Calculated properties

## Mg2ZnO3 (space group P-3m1)
r2SCAN, without spin-orbit coupling, over all directions results
CBM effective mass: 0.35 mₑ